Simulation summary

At the r2SCAN level, Sc2SiS (space group #63) shows a conventional cell volume of 286.6 Å³ and a number of formula units Z of 4.
According to r2SCAN+rVV10, chalcopyrite CuGaSe2 (space group #122) has a conventional cell volume of 344.3 Å³ and a number of formula units Z of 4.
At the r2SCAN+U level, RbU(BO3)2 (space group #148) shows a conventional cell volume (hexagonal axes, 30 atoms) of 446.1 Å³ and a volume per atom of 14.87 Å³.
According to LDA, Mg4IrCu (space group #97) has a conventional cell volume (12 atoms) of 206.7 Å³ and a volume per atom of 17.23 Å³.